First-principles data

| compound | symmetry | case | functional | remark | highest zone-center phonon frequency [cm-1] |
|---|---|---|---|---|---|
| PbHg$_2$Te$_3$ | #164 | - | MACE-MPA-0 (machine-learned potential) | without LO-TO splitting | 84 |
| Al$_2$S$_3$ | #9 | - | r²SCAN | without LO-TO splitting | 507 |
| ScInN$_2$ | #160 | -1.5% biaxial strain in the (0001) plane | PBEsol | without LO-TO splitting | 597 |
| RuIn$_3$ | #136 | - | r²SCAN | without LO-TO splitting | 246 |
| Hf2V3Pt | R-3m | - | PBEsol | without LO-TO splitting | 334 |
| Ru3Zn | P-6m2 | +1% biaxial strain in the (10-10) plane | r²SCAN | without LO-TO splitting | 267 |
| MnZrF$_6$ | #148 | - | CHGNet 0.3.0 (machine-learned potential) | without LO-TO splitting | 616 |
| LaFCl$_2$ | #15 | on the lattice of TbFCl2 | PBEsol | without LO-TO splitting | 498 |
| BaScO$_2$F | #123 | - | r²SCAN | without LO-TO splitting | 500 |
| Na2ThAs2 | P-3m1 | +1.2% biaxial strain in the (11-20) plane | LC-ωPBE | without LO-TO splitting | 202 |
| Fe$_7$Al$_2$ | #164 | - | PBEsol | without LO-TO splitting | 367 |
| Ca$_2$Pd$_3$Ge | #166 | - | r²SCAN | without LO-TO splitting | 238 |
| Ga$_4$PAs$_2$Sb | #111 | - | r²SCAN | without LO-TO splitting | 329 |
| Sb$_2$S$_2$Se | #166 | - | CHGNet 0.3.0+D3(BJ) (machine-learned potential) | without LO-TO splitting | 313 |
| Mg$_4$Pt$_3$AuGa$_2$ | #5 | +3% biaxial strain in the (001) plane | PET-OMAD-S (machine-learned potential) | without LO-TO splitting | 279 |
| MoGa12 | Im-3 | - | PBEsol | without LO-TO splitting | 216 |
| NaAu3Ga4S8 | P2 | - | r²SCANh | without LO-TO splitting | 395 |
| Ti$_2$MoAlN$_2$ | #44 | at 4 GPa | PET-MAD-S 1.6 (machine-learned potential) | without LO-TO splitting | 701 |
| ScPtCoIn | F-43m | - | HSE06 | without LO-TO splitting | 241 |
| Li4CuNCl2 | Immm | - | AM05 | without LO-TO splitting | 800 |
| Ag$_2$P$_2$O$_7$ | #12 | - | PBEsol | without LO-TO splitting | 1087 |
| SrNiSi | #129 | +0.5% biaxial strain in the (001) plane | PBEsol | without LO-TO splitting | 357 |
| Mo$_4$WRu$_3$ | #139 | - | PBEsol | without LO-TO splitting | 211 |
| Li$_2$CdSiTe$_4$ | #121 | - | PBEsol | without LO-TO splitting | 377 |